Simulation summary

* GaGeAs (space group P3m1), temperature: 300: Boltzmann equation in r2SCAN+rVV10 mean lattice thermal conductivity in r2SCAN with dispersion forces at 300 K 40.2 W/(m K), lattice thermal conductivity in its worst direction at 300 K by the Boltzmann equation in r2SCAN 37.85 W/(m K), ratio of the best direction's lattice thermal conductivity to the worst's at 300 K by the Boltzmann equation in r2SCAN 1.09, mean width of the phonons, as a share of their frequency, at 300 K by the Boltzmann equation in r2SCAN 0.51 %, share of the lattice thermal conductivity that is tunnelling between modes at 300 K by the Boltzmann equation in r2SCAN 0.40 %
* PbCs2Ge (space group C2), temperature: 300: Boltzmann equation in r2SCAN+rVV10 mean lattice thermal conductivity in r2SCAN with dispersion forces at 300 K 0.21 W/(m K), lattice thermal conductivity in its worst direction at 300 K by the Boltzmann equation in r2SCAN 0.19 W/(m K), ratio of the best direction's lattice thermal conductivity to the worst's at 300 K by the Boltzmann equation in r2SCAN 1.26, mean width of the phonons, as a share of their frequency, at 300 K by the Boltzmann equation in r2SCAN 7.16 %, share of the lattice thermal conductivity that is tunnelling between modes at 300 K by the Boltzmann equation in r2SCAN 43.79 %